Task: estimate the DFT (r2SCAN) result for NbMoO5 (space group P-1, #2).
Answer: cell volume (Z = 2) 193.8 Å³

Q: What does DFT (PBEsol) give for Sc4InSiC2 (space group P-6m2, #187)?
A: The cell volume V (Z = 1) is 135.9 Å³ and the volume per atom is 16.99 Å³.

Task: estimate the DFT (PBEsol) result for Y2O3 (space group Pbca).
Answer: unit cell volume 561.3 Å³ and number of atoms in the cell 40

Task: estimate the MACE-MPA-0 (machine-learned potential) result for Li2CdGeO4 (space group Pmn21).
Answer: volume of the conventional unit cell (Z = 2) 197.0 Å³ and volume per atom 12.31 Å³

Task: estimate the rigid-ion Morse (force field) result for SnO2 (space group C2/m, #12).
Answer: unit cell volume 247.3 Å³ and number of formula units Z 6

Q: What does rVV10 give for ordered Ta0.25Nb0.75S2 (space group R-3m, #166)?
A: The volume of the conventional unit cell (hexagonal axes) is 734.9 Å³ and the number of atoms in the cell is 36.

Q: What does rigid-ion Morse (force field) give for Zr3GeO8 (space group C2/m)?
A: The unit cell volume (24 atoms) is 285.7 Å³ and the volume per atom is 11.90 Å³.

Task: estimate the TM result for LuTeH (space group P-6m2, #187).
Answer: unit cell volume (3 atoms) 53.29 Å³

Task: estimate the DFT (PBE) result for LiBO2 (space group I-42d).
Answer: cell volume V 117.1 Å³ and number of formula units Z 4

Q: What does DFT (r2SCAN) give for CsO4Br (space group I4_1/amd, #141)?
A: The unit-cell volume (24 atoms) is 484.1 Å³.

Q: What does r²SCAN+rVV10 give for Ge3SbTe6 (space group P2_1/m, #11)?
A: The cell volume (20 atoms) is 594.6 Å³.

Q: What does DFT (r2SCAN) give for Y3ScPd4 (space group Pmmm, #47)?
A: The unit cell volume (8 atoms) is 164.4 Å³ and the volume per atom is 20.55 Å³.